Simulation summary

NbAg7 (Fm-3m, no. 225) by HSE06 => unit cell volume 570.5 Å³, number of atoms in the cell 32
BaCu2(PO4)2 (P-1) by r2SCAN => volume of the conventional unit cell (Z = 1) 161.3 Å³, volume per atom 12.41 Å³